Calculated properties

MnAg₅Sb₂ [#25] was studied in r²SCAN, where its magnetic moment per formula unit equals 0.00 μB.

Within r²SCAN, CrB-type TaB is found to have a total spin moment of 0.00 μB per formula unit.

Within r²SCAN, Ba₂CaF₈ [#12] is found to have a total spin moment of 2.00 μB per formula unit.

Within r2SCAN-L, NbNi2Cu2 [Cmcm] is found to have a magnetic moment of 0.00 μB/formula unit.

Within r²SCAN, Ba4Nb6O19 [I23] is found to have a magnetic moment of 0.00 μB per formula unit.

RbGdCuS3 [Cmcm] was studied in r2SCAN+rVV10, where its net magnetic moment equals 0.00 μB per formula unit.

Ba₄AlSi₃ [#25] was studied in r²SCAN (remark: the magnetic order is undecided), where its magnetic moment equals 0.70 μB per formula unit.

Within GGA-PBEsol, Li₂VSe₂ [#42] (remark: another spin order may be lower) is found to have a net magnetic moment per formula unit of 3.00 μB.

NaFeSe3 [R-3] was studied in LMBJ, where its magnetic moment equals 0.00 μB per formula unit.

Within GGA-PBEsol, VHg₅Ag₂ [#139] (remark: another spin order may be lower) is found to have a total spin moment of 2.90 μB/formula unit.

Within GGA-PBEsol, Eu3Sb4S9 [Pnma] is found to have a total magnetic moment per formula unit of 20.60 μB.

LaAuAl4Ge2 [R-3m] was studied in r²SCAN, where its net magnetic moment per formula unit equals 0.00 μB.

Within r²SCAN, LaCuBi₂ [#129] is found to have a total magnetic moment per formula unit of 0.00 μB.

monoclinic MnV₂O₆ was studied in r2SCAN+U (remark: the magnetic order is undecided), where its magnetic moment equals 5.00 μB per formula unit.

BaThO3 [R-3c] was studied in r²SCAN, where its magnetic moment equals 0.00 μB per formula unit.

Within r2SCAN+rVV10, ScAg₂In [#225] is found to have a total spin moment per formula unit of 0.00 μB.

Within r²SCAN, AgCoNi₂ [#44] (remark: another spin order may be lower) is found to have a total spin moment per formula unit of 3.25 μB.

SrCuW₂O₈ [#2] was studied in r2SCAN+U, where its net moment equals 0.00 μB per formula unit.

CuBe₆ [#148] was studied in r²SCAN, where its magnetic moment equals 0.00 μB per formula unit.

Within r2SCANh, vysotskite (PdS) [P42/m] is found to have a total magnetic moment of 0.00 μB/formula unit.

Within r²SCAN, Al₈CO₄N₄ [#186] is found to have a magnetic moment per formula unit of 0.00 μB.

NdAlSi2 [P-3m1] was studied in LDA (remark: another spin order may be lower), where its magnetic moment equals 3.44 μB/formula unit.

Within GGA-PBE, RbMnSn₄ [#62] (remark: another spin order may be lower) is found to have a magnetic moment of 3.20 μB/formula unit.

NaBa₃RhO₆ [#167] was studied in r²SCAN, where its net magnetic moment equals 2.00 μB per formula unit.

Fe₂Pt₅Ni₃ [#123] was studied in HSE (remark: another spin order may be lower), where its total magnetic moment equals 11.88 μB/formula unit.

ZrTiMn₄ [#216] was studied in r²SCAN (remark: doubtful), where its magnetic moment equals 4.55 μB per formula unit.

Within r2SCAN+U, Li₅Cu₃Co₂O₁₀ [#166] (remark: the magnetic order is undecided) is found to have a total spin moment of 2.0 μB/formula unit.

K₂FeIO₆ [#163] was studied in r2SCAN+U, where its magnetic moment equals 0.00 μB/formula unit.

Within r2SCAN+rVV10, NbBi₂Sb [#1] is found to have a total spin moment of 0.00 μB per formula unit.

SrErAl₃SiO₃N₄ [#186] was studied in r2SCANh (remark: 4f moments left out), where its net moment equals 0.00 μB/formula unit.

Within r²SCAN, LiSmCu₂P₂ [#164] (remark: 4f moments left out) is found to have a total magnetic moment of 0.00 μB/formula unit.

Within r²SCAN, La₅Pt₄ [#12] is found to have a total spin moment per formula unit of 0.00 μB.